{"formula": "monoclinic PbFe2I6", "sg": "C2/m, no. 12", "xc": "rVV10", "remark": "another spin order may be lower", "total spin moment [μB per formula unit]": 8.00}
{"formula": "orthorhombic CuNi2Te2", "sg": "Pmm2, no. 25", "xc": "r2SCAN meta-GGA", "total spin moment [μB per formula unit]": 0.00}
{"formula": "triclinic Pd2TeSe3", "sg": "P1, no. 1", "xc": "r2SCAN meta-GGA", "total spin moment [μB per formula unit]": 0.00}
{"formula": "orthorhombic EuZnGe", "sg": "Immm, no. 71", "xc": "r²SCAN+D3(BJ)", "remark": "another spin order may be lower", "total spin moment [μB per formula unit]": 7.00}
{"formula": "tetragonal Mg3O2Se", "sg": "I4/mmm, no. 139", "xc": "r²SCAN+rVV10", "total spin moment [μB per formula unit]": 0.00}
{"formula": "rhombohedral CsLi2Tl2Sn2", "sg": "R-3m, no. 166", "xc": "r2SCAN meta-GGA", "total spin moment [μB per formula unit]": 0.00}
{"formula": "Ca2Mn2NiSi3", "sg": "P4/nmm", "xc": "r2SCAN meta-GGA", "total spin moment [μB per formula unit]": 0.00}
{"formula": "tetragonal DyMn4Si2", "sg": "P42/mnm, no. 136", "xc": "r2SCAN meta-GGA", "remark": "4f moments left out", "total spin moment [μB per formula unit]": 0.00}
{"formula": "CuMnFeO3", "sg": "P21/m", "xc": "r2SCAN meta-GGA", "total spin moment [μB per formula unit]": 0.00}
{"formula": "tetragonal VCu", "sg": "P4/nmm, no. 129", "xc": "r2SCAN meta-GGA", "total spin moment [μB per formula unit]": 0.00}
{"formula": "tetragonal WCo4", "sg": "I4/m, no. 87", "xc": "r2SCAN meta-GGA", "remark": "another spin order may be lower", "total spin moment [μB per formula unit]": 5.17}
{"formula": "tetragonal Ti3Si", "sg": "I-4, no. 82", "xc": "r2SCAN meta-GGA", "total spin moment [μB per formula unit]": 0.00}